Computed values

compound & space group & functional & remark & result \\
\hline
TaMo2N3 & Amm2, no. 38 & DFT (r2SCAN) & - & unit cell volume (Z = 2) 123.8 Å³ \\
Hf4GaSi & P4/mcc, no. 124 & DFT (r2SCAN) & - & unit cell volume 228.6 Å³; number of atoms in the cell 12 \\
Al & Fm-3m & PET-OMAD-S (machine-learned potential) & - & unit cell volume 64.73 Å³; number of atoms in the cell 4; volume per atom 16.18 Å³ \\
Ga7AlP8 & P-4m2, no. 115 & GFN1-xTB (tight binding) & - & unit cell volume 358.1 Å³; number of formula units Z 1 \\
BaZn2Al4Ga & Immm & DFT (r2SCAN) & - & unit cell volume (16 atoms) 320.5 Å³; volume per atom 20.03 Å³ \\
Pb2Zn3S3Se2 & R3m, no. 160 & DFT (LDA) & - & unit cell volume (hexagonal axes, Z = 3) 730.8 Å³ \\
Be9B2C2 & P4/mmm, no. 123 & r²SCAN+rVV10 & - & unit cell volume (Z = 1) 91.91 Å³ \\
In5B2AsSb6 & R3m, no. 160 & DFT-PBEsol & - & unit cell volume (hexagonal axes) 1205 Å³; number of atoms in the cell 42 \\
MgCu2 Laves phase & - & DFT (r2SCAN) & - & unit cell volume 339.4 Å³; number of formula units Z 8 \\
CsYS2 & P6_3/mmc, no. 194 & PET-OMat-S (machine-learned potential) & - & unit cell volume (8 atoms) 234.6 Å³ \\
Ti6MoRh5 & Cmmm & DFT (r2SCAN) & - & unit cell volume (24 atoms) 355.2 Å³ \\
Cu2TlAlSe4 & I-4 & hybrid DFT (HSE06) & - & unit cell volume (16 atoms) 380.8 Å³ \\
PbTiAs2O8 & C2/m & hybrid DFT (HSE06) & - & unit cell volume 342.8 Å³; number of atoms in the cell 24 \\
CoPt3O6 & Cmmm, no. 65 & r²SCAN+rVV10 & not the ground state & unit cell volume 220.8 Å³; number of formula units Z 2 \\
BaYCu2Ge2 & P-3m1, no. 164 & DFT (r2SCAN) & - & unit cell volume (Z = 1) 133.1 Å³ \\
La2IrIn8 & P4/mmm & vdW-DF-cx & - & unit cell volume 270.2 Å³; number of atoms in the cell 11 \\
C5H9ErN2O8 & C222_1, no. 20 & r²SCAN+rVV10 & - & unit cell volume (Z = 4) 999.0 Å³; volume per atom 9.990 Å³ \\
In3GaN2As2 & Pm, no. 6 & SevenNet-l3i5 (machine-learned potential) & - & unit cell volume 160.4 Å³; number of atoms in the cell 8 \\
Cs12Ag6F19 & P1, no. 1 & hybrid DFT (HSE06) & - & unit cell volume (Z = 1) 900.6 Å³ \\
Mg3Ga8Al2Sn3P16 & P23, no. 195 & DFT (r2SCAN) & - & unit cell volume 1406 Å³; number of formula units Z 2 \\
Mg2HfZrN4 & P2/m, no. 10 & DFT (r2SCAN) & - & unit cell volume (8 atoms) 90.72 Å³ \\
Co3Mn & Pm-3m, no. 221 & MACE-MPA-0 (machine-learned potential) & - & unit cell volume (4 atoms) 44.94 Å³ \\
RaPtH3 & C2/c & r²SCAN+rVV10 & - & unit cell volume 632.8 Å³; number of formula units Z 8 \\
Na4P2Se6 & Cmce, no. 64 & DFT (r2SCAN) & - & unit cell volume 1265 Å³; number of atoms in the cell 48 \\
Ti2Mn2VNiAl2 & P-4m2, no. 115 & DFT-PBEsol & doubtful & unit cell volume (Z = 1) 104.1 Å³; volume per atom 13.01 Å³ \\
Tl5Lu3Y2O10 & C2/m, no. 12 & HSE06+D3 & - & unit cell volume (80 atoms) 1306 Å³ \\
Hf4Ru5Al & P4/mmm, no. 123 & DFT (r2SCAN) & - & unit cell volume (Z = 1) 161.8 Å³ \\
Ta6WPt & I4/mmm, no. 139 & DFT (r2SCAN) & - & unit cell volume 276.7 Å³; number of atoms in the cell 16 \\
AuCuGa2O4 & P-6m2, no. 187 & DFT-PBEsol & - & unit cell volume (8 atoms) 91.71 Å³; volume per atom 11.46 Å³ \\
LaIr2B2N & Fmmm, no. 69 & HISS & - & unit cell volume 301.0 Å³; number of atoms in the cell 24; volume per atom 12.54 Å³ \\
Sr2Ag2PSb & P-6m2, no. 187 & HSE12s+SOC & - & unit cell volume (6 atoms) 157.2 Å³ \\
Sn4S7Se & Cm, no. 8 & rVV10 & - & unit cell volume 580.7 Å³; number of formula units Z 2 \\